First-principles data

At the DFT (r2SCAN) level, hexagonal PbTe in #194 shows a conventional cell volume of 141.8 Å³ and a number of formula units Z of 2.
At the DFT-PBEsol level, orthorhombic Ba$_{3}$Mg$_{6}$Pt$_{3}$AgAu$_{2}$ in #42 shows a conventional cell volume of 1407 Å³ and a number of atoms in the cell of 60.
According to HSEsol, rhombohedral HgIn$_{3}$Ge$_{3}$TaO$_{14}$ in #166 has a volume of the conventional unit cell (hexagonal axes, Z = 3) of 714.8 Å³.
According to r2SCAN+D3(BJ), trigonal ZrSn$_{3}$S$_{8}$ in #156 has a volume of the unit cell of 275.6 Å³ and a number of atoms in the cell of 12.
At the DFT (r2SCAN) level, tetragonal NbIr$_{3}$Al$_{2}$ in #123 shows a volume of the conventional unit cell of 85.40 Å³ and a number of formula units Z of 1.
At the DFT-PBE level, rhombohedral Ag$_{5}$IO$_{6}$ in #167 shows a volume of the conventional unit cell (hexagonal axes, Z = 6) of 1027 Å³.
At the SG4 level, stannite Cu2ZnGeS4 in I-42m shows a unit-cell volume (Z = 2) of 290.0 Å³.
According to PET-OMAD-S+D3(BJ) (machine-learned potential), InSbSeTe2 in R3m has a unit cell volume (hexagonal axes) of 408.2 Å³ and a number of formula units Z of 3.
At the PBEsol+D3 level, zinc blende GaN shows a cell volume V of 91.00 Å³ and a number of atoms in the cell of 8.
According to r2SCAN+D3(BJ)-ATM, triclinic C$_{5}$H$_{6}$N$_{2}$O$_{4}$ in #2 has a unit-cell volume of 315.7 Å³ and a number of atoms in the cell of 34.
At the PET-OMAD-S+D3(BJ) (machine-learned potential) level, Na4CdAs2 in R-3m shows a unit-cell volume (hexagonal axes, 21 atoms) of 552.8 Å³.
At the DFT (r2SCAN) level, tetragonal W$_{2}$NiPt in #139 shows a volume of the unit cell (Z = 8) of 458.3 Å³ and a volume per atom of 14.32 Å³.
According to DFT (r2SCAN), trigonal Ru$_{2}$CoAg in #156 has a volume of the unit cell (Z = 1) of 55.59 Å³.
At the GFN1-xTB (tight binding) level, orthorhombic B$_{3}$As$_{2}$N in #36 shows a unit cell volume of 248.6 Å³ and a number of formula units Z of 4.
According to DFT-PBEsol, rhombohedral Zr$_{2}$MnZn$_{3}$ in #166 has a cell volume V (hexagonal axes, 18 atoms) of 283.5 Å³.
According to DFT (r2SCAN), cubic CaPd$_{2}$Sb in #225 has a cell volume of 305.9 Å³, a number of formula units Z of 4 and a volume per atom of 19.12 Å³.
According to rev-vdW-DF2, TaVO5 in I4mm has a unit cell volume of 238.1 Å³ and a number of atoms in the cell of 14.
According to DFT (r2SCAN), LiMnFeIrPt2 in P4/mmm has a cell volume V of 166.3 Å³, a number of atoms in the cell of 12 and a volume per atom of 13.86 Å³.
According to SevenNet-l3i5 (machine-learned potential), tetragonal Pt$_{3}$Au in #123 has a volume of the conventional unit cell of 65.24 Å³ and a number of formula units Z of 1.
According to DFT (r2SCAN), orthorhombic AlHO in #65 has a cell volume V (Z = 4) of 103.0 Å³.
According to EAM (force field), cubic Al$_{3}$Co in #221 has a volume of the conventional unit cell (Z = 1) of 57.50 Å³.
According to DFT (r2SCAN), orthorhombic Ti$_{2}$MoB in #63 has a cell volume (16 atoms) of 213.4 Å³.
At the DFT (r2SCAN) level, double perovskite Ba$_{2}$MgTeO$_{6}$ shows a cell volume V of 538.8 Å³ and a number of atoms in the cell of 40.
According to HSE06+D3, tetragonal CuIn$_{3}$P$_{2}$Te$_{2}$ in #115 has a volume of the conventional unit cell of 214.1 Å³ and a number of formula units Z of 1.